hexagonal NaY$_{3}$SiS$_{7}$ [P6$_{3}$, No. 173] was studied in DFT (r2SCAN), where its ratio of bulk to shear moduli (K/G) equals 1.96, its longitudinal sound velocity v$_{L}$ equals 5.58 km/s, its shear sound velocity equals 3.08 km/s, its Debye-averaged speed of sound equals 3.43 km/s, its Debye temperature (Θ$_{D}$) equals 373 K and its κ$_{L}$,min equals 0.87 W/m·K.

Within DFT (r2SCAN), hexagonal Y$_{3}$PtZn$_{3}$Ge$_{2}$ [P$\bar{6}$2m, No. 189] (remark: metallic, and in good metals electrons carry most of the heat) is found to have a ratio of bulk to shear moduli (K/G) of 1.84, a longitudinal sound velocity v$_{L}$ of 4.60 km/s, a shear sound velocity of 2.58 km/s, a Debye-averaged speed of sound of 2.87 km/s, a Debye temperature (Θ$_{D}$) of 317 K and a κ$_{L}$,min of 0.75 W/m·K.

trigonal Pt$_{2}$InSe$_{3}$ [P$\bar{3}$m1, No. 164] was studied in DFT (r2SCAN) (remark: metallic, and in good metals electrons carry most of the heat), where its ratio of bulk to shear moduli (K/G) equals 1.89, its longitudinal sound velocity v$_{L}$ equals 3.05 km/s, its shear sound velocity equals 1.70 km/s, its Debye-averaged speed of sound equals 1.89 km/s, its Debye temperature (Θ$_{D}$) equals 202 K and its κ$_{L}$,min equals 0.46 W/m·K.

Ca2LaRuO6 [Pc] was studied in DFT (r2SCAN), where its ratio of bulk to shear moduli (K/G) equals 2.25, its longitudinal sound velocity v$_{L}$ equals 6.56 km/s, its shear sound velocity equals 3.46 km/s, its Debye-averaged speed of sound equals 3.87 km/s, its Debye temperature (Θ$_{D}$) equals 487 K and its κ$_{L}$,min equals 1.3 W/m·K.

Ba2ScRuO6 [Fm-3m] was studied in DFT (r2SCAN), where its ratio of bulk to shear moduli (K/G) equals 1.62, its longitudinal sound velocity v$_{L}$ equals 6.78 km/s, its shear sound velocity equals 3.95 km/s, its Debye-averaged speed of sound equals 4.38 km/s, its Debye temperature (Θ$_{D}$) equals 548 K and its κ$_{L}$,min equals 1.4 W/m·K.

monoclinic Ti$_{3}$O$_{5}$ [C2/m, No. 12] was studied in r2SCAN+U, where its ratio of bulk to shear moduli (K/G) equals 2.02, its longitudinal sound velocity v$_{L}$ equals 7.82 km/s, its shear sound velocity equals 4.27 km/s, its Debye-averaged speed of sound equals 4.76 km/s, its Debye temperature (Θ$_{D}$) equals 633 K and its κ$_{L}$,min equals 1.8 W/m·K.

Within DFT (r2SCAN), tetragonal Zr$_{3}$Co$_{2}$Au [P4/mmm, No. 123] (remark: metallic, and in good metals electrons carry most of the heat) is found to have a ratio of bulk to shear moduli (K/G) of 2.70, a longitudinal sound velocity v$_{L}$ of 4.70 km/s, a shear sound velocity of 2.34 km/s, a Debye-averaged speed of sound of 2.63 km/s, a Debye temperature (Θ$_{D}$) of 300 K and a κ$_{L}$,min of 0.77 W/m·K.

ErPdSn [Pnma] was studied in DFT (r2SCAN) (remark: metallic, and in good metals electrons carry most of the heat), where its ratio of bulk to shear moduli (K/G) equals 2.58, its longitudinal sound velocity v$_{L}$ equals 3.96 km/s, its shear sound velocity equals 2.00 km/s, its Debye-averaged speed of sound equals 2.24 km/s, its Debye temperature (Θ$_{D}$) equals 240 K and its κ$_{L}$,min equals 0.57 W/m·K.

triclinic Na$_{2}$Mg(SO$_{4}$)$_{2}$·16H$_{2}$O [P$\bar{1}$, No. 2] was studied in r2SCAN+rVV10, where its ratio of bulk to shear moduli (K/G) equals 2.96, its longitudinal sound velocity v$_{L}$ equals 5.00 km/s, its shear sound velocity equals 2.42 km/s, its Debye-averaged speed of sound equals 2.72 km/s, its Debye temperature (Θ$_{D}$) equals 390 K and its κ$_{L}$,min equals 1.3 W/m·K.

Within r2SCAN+U, orthorhombic MgCoPdO$_{4}$ [Imma, No. 74] is found to have a ratio of bulk to shear moduli (K/G) of 3.03, a longitudinal sound velocity v$_{L}$ of 6.52 km/s, a shear sound velocity of 3.12 km/s, a Debye-averaged speed of sound of 3.51 km/s, a Debye temperature (Θ$_{D}$) of 469 K and a κ$_{L}$,min of 1.4 W/m·K.

monoclinic C$_{4}$H$_{3}$KN$_{2}$O$_{4}$ [C2/c, No. 15] was studied in r2SCAN+rVV10, where its ratio of bulk to shear moduli (K/G) equals 2.72, its longitudinal sound velocity v$_{L}$ equals 3.65 km/s, its shear sound velocity equals 1.81 km/s, its Debye-averaged speed of sound equals 2.03 km/s, its Debye temperature (Θ$_{D}$) equals 271 K and its κ$_{L}$,min equals 0.81 W/m·K.

Ca2NbWO6 [P21/c] was studied in r2SCAN+U, where its ratio of bulk to shear moduli (K/G) equals 2.12, its longitudinal sound velocity v$_{L}$ equals 6.83 km/s, its shear sound velocity equals 3.67 km/s, its Debye-averaged speed of sound equals 4.10 km/s, its Debye temperature (Θ$_{D}$) equals 529 K and its κ$_{L}$,min equals 1.5 W/m·K.